Simulation summary

Mg2CdHgZn2Te6 (P2)
functional: LDA
remark: doubtful: the cell isn't fully relaxed
cell volume (12 atoms): 335.5 Å³

Pb2Bi2STe4 (#160)
functional: r2SCAN+rVV10
cell volume (hexagonal axes): 906.1 Å³
number of atoms in the cell: 27
volume per atom: 33.56 Å³

K2In2Al3F13 (#65)
functional: r2SCAN+rVV10
cell volume: 562.0 Å³
number of formula units Z: 2
volume per atom: 14.05 Å³

Rb2LiLaCl6 (#14)
functional: r2SCAN+rVV10
cell volume: 574.0 Å³
number of atoms in the cell: 20

1T'-TaTe2 (#12)
functional: r2SCAN+rVV10
cell volume (18 atoms): 480.6 Å³

Ca3BN3 (#123)
functional: PBE
cell volume: 104.2 Å³
number of formula units Z: 1
volume per atom: 14.88 Å³

SnGe (F-43m)
functional: r2SCAN
cell volume: 230.0 Å³
number of formula units Z: 4

Fe2(PO4)Cl (#70)
functional: r2SCAN+U
cell volume: 860.8 Å³
number of atoms in the cell: 64

fcc Ru
functional: LDA
cell volume: 52.74 Å³
number of atoms in the cell: 4

LiScPu2O8 (#65)
functional: r2SCAN+U
cell volume (Z = 2): 303.4 Å³

YFe2O6 (#162)
functional: SCAN+rVV10
cell volume: 98.11 Å³
number of formula units Z: 1

Zn4Ga4Al (I4/mmm)
functional: r2SCAN
cell volume: 285.7 Å³
number of formula units Z: 2

Ni2CuAl (#69)
functional: SevenNet-0 (machine-learned potential)
cell volume (Z = 4): 184.7 Å³
volume per atom: 11.54 Å³

RbKPo (#119)
functional: PBEsol
cell volume (6 atoms): 302.4 Å³

Eu2PCl (R-3m)
functional: r2SCAN+rVV10
cell volume (hexagonal axes): 317.5 Å³
number of formula units Z: 3

Sr2CrWO6 (I4/m)
functional: HISS
cell volume: 238.5 Å³
number of atoms in the cell: 20
volume per atom: 11.92 Å³